Crystal & Symmetry & System & Functional & Result \\
\hline
Sn$_3$TiZrY$_3$ & #188 & - & r2SCAN & formation energy from the elements -0.72 eV atom⁻¹ \\
Fe7Ni & Cmmm & +2.4% biaxial strain in the (001) plane & PBEsol & magnetization M 2.04 μB per atom \\
Fe2Rh6Ir & C2/m & - & r2SCAN & magnetization M 0.00 μB per atom \\
Ti$_2$NiO$_5$ & #63 & - & r²SCAN+U & first moment of the normalized nickel partial phonon density of states 210 cm^-1; first moment of the normalized titanium partial phonon density of states 313 cm^-1; first moment of the normalized oxygen partial phonon density of states 439 cm^-1 \\